First-principles data

Crystal	Space group	Functional	Remark	Result
Ge3HfO8	P2/m, No. 10	GGA-PBE	-	unit cell volume 125.8 Å³; number of formula units Z 1
CaF8Mg3	Immm, No. 71	PBE0	-	unit cell volume 292.8 Å³; number of atoms in the cell 24; volume per atom 12.20 Å³
MnMoTi3V3	R-3, No. 148	r²SCAN	-	unit cell volume (hexagonal axes) 696.8 Å³; number of formula units Z 6
C4I2K2N4Pt	P2_1/c, No. 14	r²SCAN	-	unit cell volume (26 atoms) 573.8 Å³
Zr2RuIn	P4/mmm	r²SCAN	-	unit cell volume 79.69 Å³; number of atoms in the cell 4
Ba3Ca2Eu3Mg4	I4/mmm, No. 139	GGA-PBEsol	not the ground state	unit cell volume 920.5 Å³; number of formula units Z 2
V4C3	R-3m	r²SCAN	-	unit cell volume (hexagonal axes) 205.4 Å³; number of formula units Z 3
Mn3Ni2Re3Si8Y4	I-42m, No. 121	HSE	-	unit cell volume 658.9 Å³; number of atoms in the cell 40
MoN2V	Pmm2, No. 25	GGA-PBEsol	-	unit cell volume 36.63 Å³; number of atoms in the cell 4; volume per atom 9.157 Å³
LiZn	Cmmm, No. 65	r²SCAN	-	unit cell volume 171.6 Å³; number of atoms in the cell 12
fcc Ru	-	rev-vdW-DF2	-	unit cell volume (4 atoms) 54.25 Å³
N6Nb5Ti	R32, No. 155	r²SCAN	-	unit cell volume (hexagonal axes) 376.9 Å³; number of formula units Z 3